| Formula | Space group | Case | Functional | Remark | Result |
|---|---|---|---|---|---|
| Sc5AlN6 | P2/m | - | PET-OMAD-S (machine-learned potential) | - | lowest optical phonon at the zone centre (negative if imaginary) 168.2 cm⁻¹; mean linear thermal expansion coefficient at 300 K 9.057 10⁻⁶/K; mean Grüneisen parameter at 300 K 1.930; heat capacity at constant pressure at 300 K 226.9 J/(mol K); entropy at 298.15 K 180.7 J/(mol K) |
| Nb6NiRu5 | C2/m | - | r2SCAN | - | energy above hull 67 meV/atom; cohesive energy 6.46 eV/atom; states at Fermi level 0.72 per eV per atom; unenhanced Sommerfeld coefficient 20.5 mJ/(mol K²); density 10.01 g/cm³ |
| Y2RuRhZn | Imm2 | - | r2SCAN | - | energy above hull 12 meV/atom; cohesive energy 4.87 eV/atom; states at Fermi level 0.51 per eV per atom; unenhanced Sommerfeld coefficient 6.00 mJ/(mol K²); density 7.53 g/cm³ |
| Tb4Mg3Co2 | P2/m | - | r2SCAN | - | energy above hull 3 meV/atom; states at Fermi level 0.68 per eV per atom; unenhanced Sommerfeld coefficient 14.40 mJ/(mol K²); density 6.32 g/cm³; net moment without 4f moments 0.00 μB per formula unit |
| Fe7Ir | Im-3m | - | r2SCAN | - | isochoric heat capacity (50 K) 29.6 J/(mol K); isochoric heat capacity (100 K) 100.0 J/(mol K); isochoric heat capacity (200 K) 164.0 J/(mol K); isochoric heat capacity (298 K) 182.4 J/(mol K); isochoric heat capacity (600 K) 195.2 J/(mol K); isochoric heat capacity (1000 K) 197.6 J/(mol K) |
| VFe4S4 | I4/m | - | PBEsol+DMFT | - | electronic heat capacity coefficient γ 67.014 mJ/(mol K²) |
| LiPtPd2 | Cmmm | - | PBEsol+DMFT | - | electronic heat capacity coefficient γ 7.212 mJ/(mol K²) |
| Ba2Pd4Bi3As | P-4m2 | - | r²SCAN+rVV10 | - | energy above hull 36 meV/atom; cohesive energy 4.00 eV/atom; states at Fermi level 0.54 per eV per atom; unenhanced Sommerfeld coefficient 12.8 mJ/(mol K²); density 9.37 g/cm³; formation energy with spin-orbit coupling -0.685 eV/atom |
| Mg2Cu | I4/mcm | - | r2SCAN | - | energy above hull 8 meV/atom; cohesive energy 2.53 eV/atom; states at Fermi level 0.33 per eV per atom; unenhanced Sommerfeld coefficient 2.34 mJ/(mol K²); density 3.49 g/cm³ |
| CsGaS3 | P2_1/c | - | r²SCAN+rVV10 | - | vibrational entropy (50 K) 36.0 J/(mol K); vibrational entropy (100 K) 78.0 J/(mol K); vibrational entropy (200 K) 140.0 J/(mol K); vibrational entropy (298 K) 183.0 J/(mol K); vibrational entropy (600 K) 265.5 J/(mol K); vibrational entropy (1000 K) 328.5 J/(mol K) |
| Cu3Sn alloyed with Ni at 9 of 30 Cu positions and Al at 3 of 10 Sn positions | - | - | r2SCAN | - | volume change on forming from the elements -9.99 %; heat of formation -0.114 eV/atom; energy above competing phases 0.072 eV/atom |
| Ti3Ru2Rh | P4/mmm | - | r2SCAN | - | energy above hull 7 meV/atom; cohesive energy 6.17 eV/atom; states at Fermi level 0.52 per eV per atom; unenhanced Sommerfeld coefficient 7.38 mJ/(mol K²); density 8.56 g/cm³ |
| Co2Pt2Ni3 | C2/m | +2.4% uniaxial strain parallel to [010] | PBEsol+DMFT | - | electronic heat capacity coefficient γ 111.09 mJ/(mol K²) |
| CuPtO2 | Pmmm | - | r2SCAN | - | energy above hull 62 meV/atom; cohesive energy 4.42 eV/atom; states at Fermi level 0.34 per eV per atom; unenhanced Sommerfeld coefficient 3.24 mJ/(mol K²); density 10.15 g/cm³; formation energy with spin-orbit coupling -0.611 eV/atom |
| Ag0.19Ge0.3Te0.51 glass | - | - | r²SCAN+rVV10 | a learned potential made the glass | vibrational entropy at 300 K 5.71 k_B per atom; zero-point energy 19.3 meV/atom |
| CaRuRhAs2 | I-4m2 | - | r2SCAN | - | energy above hull 4 meV/atom; cohesive energy 4.72 eV/atom; states at Fermi level 0.38 per eV per atom; unenhanced Sommerfeld coefficient 4.45 mJ/(mol K²); density 7.06 g/cm³ |